## AlInPd₂Ni₂Zr₂ [No. 115]
r2SCAN results
formation energy relative to the convex hull: 69 meV per atom
cohesive energy: 4.99 eV atom⁻¹
N(EF): 0.69 per eV per atom
unenhanced Sommerfeld coefficient γ: 12.96 mJ/(mol K²)
D_calc: 8.46 g/cm³

## FeCr₂GeN [No. 25]
r2SCAN results
formation energy relative to the convex hull: 180 meV per atom
cohesive energy: 4.25 eV atom⁻¹
N(EF): 0.51 per eV per atom
unenhanced Sommerfeld coefficient γ: 6.05 mJ/(mol K²)
D_calc: 6.68 g/cm³

## V2CrB6 [P6/mmm]
r2SCAN results
formation energy relative to the convex hull: 6 meV per atom
cohesive energy: 6.18 eV atom⁻¹
N(EF): 0.40 per eV per atom
unenhanced Sommerfeld coefficient γ: 8.46 mJ/(mol K²)
D_calc: 5.20 g/cm³

## AgEuRaS₃ [No. 12]
r2SCAN+rVV10 results
formation energy relative to the convex hull: 29 meV per atom
cohesive energy: 4.41 eV atom⁻¹
N(EF): 0.69 per eV per atom
unenhanced Sommerfeld coefficient γ: 9.72 mJ/(mol K²)
D_calc: 6.21 g/cm³
E_form (SOC): -1.674 eV atom⁻¹